(111) USn3 surface (Pm-3m), 10.5 Å thin film; r²SCAN (remark: not the ground state; doubtful); work function 3.99 eV
(0001) Co7H surface (R-3m); GGA-PBEsol; work function 5.05 eV
Hf3B4 (Immm), (011) surface, ending in Hf over B; r²SCAN; work function 3.28 eV
(101) Ba3SnO surface (Imma), top layer Ba2Sn2, then Ba; r2SCAN+rVV10; work function 2.99 eV
(101) Ru2Zn3Sn2 surface (Pnma), top layer Sn, then Zn and Zn; r²SCAN; work function 4.37 eV
Sc4Ir3Ag (R-3m), (11-20) surface, 11.4 Å film; r2SCAN+SOC; work function 3.93 eV
(201) La4BiTe7 surface (P-42m); r2SCAN+rVV10; work function 4.03 eV
TaNb2Mo3 (P4/mmm), (100) surface, ending in TaNb2 over 3 Mo; r²SCAN; work function 3.84 eV
(11-26) NiTi3S6 surface (R-3), top layer 3 S, then NiTi3; r²SCAN; work function 5.17 eV
(110) Ni2CuAl3 surface (P4/mmm), 4.1 Å thin film; HSE03; work function 4.75 eV
HfNb2Mo (Fm-3m), (110) surface; r²SCAN; work function 4.36 eV
Ti5Si3C (P63/mcm), (21-30) surface; r²SCAN; work function 4.62 eV
(010) VAu5 surface (Cmmm), top layer 2 Au, then VAu; r²SCAN; work function 4.94 eV
Cu3AsSe4 (I-42m), (102) surface; r²SCAN; work function 5.37 eV
YPd2Au8, thin film exposing the (100) face, ca. 7 Å thick, in the ordered crystal's own setting, outermost Au sites occupied by Cu; GGA-PBEsol; work function 4.75 eV
(0001) shandite-type Co3InSnS2 surface, top layer S, then Co3Sn; r²SCAN; work function 5.44 eV